Calculated properties

formula, space group, case, functional, remark, result
Ti2Ru, P-3m1, -, r²SCAN, -, "average DOS within approximately ±0.2 eV of the Fermi level 0.612 states/eV per atom; spin polarization ratio near the Fermi energy 6.84 %; maximum spin magnetic moment on a single atom 1.288 μ_B; free-carrier plasma energy averaged over all directions 4.054 eV; intraband plasma energy for polarisation parallel to the basal plane 4.118 eV; bare c-axis plasma frequency ωp,c 3.923 eV"
W2MoSe2S4, P-6m2, "S vacancy defect, 2h (1/3, 2/3, z) site with z = 0.41", r2SCAN+rVV10 with HSE06 band edges, further charges may be stable, zero-phonon line energy E_ZPL for capture of a hole by the defect with charge -1 1.20 eV; reorganisation energy λ for hole capture by a centre of charge -1 0.06 eV; vertical emission energy for radiative hole capture by the -1 state 1.14 eV; full width at half maximum of the emission band at 300 K for hole capture at charge -1 0.13 eV
LiY2OsO6, P21/c, -, r²SCAN, -, spin-orbit-corrected cohesive energy E_coh 6.19 eV per atom
trigonal MgBr2(0001) covered by Heusler Co2FeSi(111), -, -, r2SCAN+rVV10, this method failed a lab check: work of separation, work of separation (WoS) 0.417 J/m^2
KBaCu2Te4(105) surface, I4mm, -, r2SCAN+rVV10, perhaps lowered by a distortion, surface energy γ 0.4 J/m^2
Rb4Mg3H10, Cmce, Cu at an interstitial site, r2SCAN with HSE06 band edges, further charges may be stable, number of unpaired electrons (q = +3) 0.00; number of unpaired electrons (q = +1) 0.00; number of unpaired electrons (q = 0) 1; number of unpaired electrons (q = -1) 0.00
ZrNbW, Imma, -, r²SCAN, -, "plasma energy ħω_p 4.48 eV; Fermi velocity vF (rms) 3.79 ×10⁵ m/s; ρλ 10.4 ×10⁻¹⁶ Ω m²; minimum unscreened plasma frequency 4.25 eV; ωp,max 4.81 eV; product of resistivity and electron mean free path along the most favourable axis 9.44 ×10⁻¹⁶ Ω m²"
Mg2Rh3O8, C2/m, -, r²SCAN, -, magnetic moment per atom 0.0 μ_B/atom
Ga4Al3PAs6, R3m, -, optB86b-vdW, doubtful: it includes the strain energy of another functional's geometry, E_f -0.4 eV per atom
La3YO6, R-3, "Y 3d core level, reference: yttrium, in space group 194", r²SCAN, -, core-electron binding energy (CEBE) measured from the VB top 154.40 eV; XPS binding energy shift -1.40 eV; initial-state core-level shift -3.75 eV; screening correction to the initial-state core-level shift 2.36 eV
TbPS4, I41/acd, -, r²SCAN, -, mean net atomic charge of Tb from Bader analysis 2.01 e; mean net atomic charge of P from Bader analysis 1.67 e; mean net atomic charge of S from Bader analysis -0.92 e
SrHfF6, R-3m, -, GGA-PBEsol, without LO-TO splitting, top zone-centre optical mode 610 cm⁻¹
C15H30O4, P1, -, r2SCAN+rVV10, -, modulus of rigidity 6.1 GPa; elastic modulus (E) 16.2 GPa; Poisson ratio 0.32; density 1.28 g/cm3; incompressibility K 14.7 GPa; universal anisotropy index A^U 4.4
Ag3NSeO3, R3c, -, r2SCAN with HSE06 band edges, "Its two limits cross in one growth, so at every Fermi level some native defect's formation energy is below zero, and by these energies the crystal would disorder or decompose in that growth", p-type pinning energy E_pin(p) − E_VBM 2.08 eV; depth of the n-type pinning level below EC 1.33 eV
ZrCo3Al2, P4/mmm, -, r²SCAN, -, n(Zr 4d) per atom summed over filled states 3.2; centroid of the occupied Zr 4d PDOS (EF = 0) -2.56 eV; n(Co 3d) per atom summed over filled states 7.9; centroid of the occupied Co 3d PDOS (EF = 0) -2.00 eV; n(Al 3p) per atom summed over filled states 2.4; centroid of the occupied Al 3p PDOS (EF = 0) -3.88 eV
FePt12In3, P4/mmm, -, MACE-MPA-0 (machine-learned potential), -, isotropic shear modulus μ (Hill approximation) 64.03 GPa; isotropic Young's modulus in the Voigt–Reuss–Hill (VRH) scheme 173.4 GPa; elastic constant C11 258.3 GPa; elastic constant C12 164.2 GPa; elastic constant C13 169.3 GPa; elastic constant C33 260.4 GPa
Sc2Pd2Zn, Immm, -, r²SCAN, -, modulus of rigidity 35.3 GPa; elastic modulus (E) 96.0 GPa; Poisson ratio 0.36; density 6.80 g/cm3; incompressibility K 113 GPa; universal anisotropy index A^U 1.2
Cu2ZnGeTe2S2(010) surface, Fmm2, ZnGeS2 termination above Cu2Te2, r²SCAN, -, work function φ 5.3 eV
SiC, -, "interstitial Hf diffusion, 3C, q = +4", RPA+ on HSE06's orbitals, "r2SCAN's value in the smaller cell, where this and the later corrections are taken, differs from the larger cell's by 0.23 eV; HSE06's own value at that k-point differs by 0.38 eV from that with the cell's usual sampling, so the defect's levels disperse or its state differs; this method missed its lab check", 3D migration barrier 2.36 eV
CeCoGa5, P4/mmm, -, r²SCAN, -, magnetic moment per atom 0.0 μ_B/atom
CaPdIn2, Cmcm, -, r²SCAN, -, second-order elastic constant C44 31.5 GPa; second-order elastic constant C55 52.7 GPa; second-order elastic constant C66 24.8 GPa
A-type Sm2O3, -, -, HISS, -, magnetic moment per atom 2.0 μ_B/atom
ZrPdSi, Pnma, "vanadium-on-Zr substitution, 1 of 8 replaced", r2SCANh, -, calculated energy separation between the highest filled and lowest empty states 0.000 eV; net μ_spin per cell 1 μ_B; maximum spin magnetic moment on a single atom 1.980 μ_B
C16H20FeN14S2, P-1, -, r2SCAN+rVV10, -, second-order elastic constant C45 4.4 GPa; second-order elastic constant C46 -2.1 GPa; second-order elastic constant C56 -0.9 GPa